First-principles data

When trigonal Sn2PbS3 (space group P-3m1) is calculated with PBE, the unit-cell volume is 154.4 Å³ and the number of atoms in the cell is 6.